Within r²SCAN+rVV10, GaPuCl₅ (space group C2/c) is found to have a formation enthalpy of -1.73 eV atom⁻¹.